At the hybrid DFT (HSE06) level, In2ZnSnSe4 in I-42m shows a cell volume V of 435.9 Å³ and a number of formula units Z of 2.
According to SevenNet-0 (machine-learned potential), Zr5Ni2 in C2/c has a cell volume of 557.1 Å³, a number of atoms in the cell of 28 and a volume per atom of 19.90 Å³.
According to DFT (PBEsol), 3R-CuGaO2 has a cell volume (hexagonal axes) of 131.3 Å³, a number of atoms in the cell of 12 and a volume per atom of 10.94 Å³.
At the PET-MAD-S 1.6+D3(BJ) (machine-learned potential) level, 3R-MoSe2 shows a cell volume (hexagonal axes, 9 atoms) of 184.9 Å³.
According to optB88-vdW, trigonal niobium tungsten molybdenum sulfide (NbW2MoS8) in #156 has a volume of the unit cell (12 atoms) of 225.6 Å³ and a volume per atom of 18.80 Å³.
According to SevenNet-0 (machine-learned potential), monoclinic platinum palladium nickel germanide (PtPdNi2Ge4) in #6 has a conventional cell volume of 120.9 Å³ and a number of formula units Z of 1.
According to PET-MAD-S 1.6+D3(BJ) (machine-learned potential), orthorhombic CO2 in #60 has a volume of the conventional unit cell (Z = 4) of 173.9 Å³ and a volume per atom of 14.49 Å³.
According to revTPSS, zinc-blende AlAs in F-43m has a cell volume V of 182.6 Å³, a number of atoms in the cell of 8 and a volume per atom of 22.83 Å³.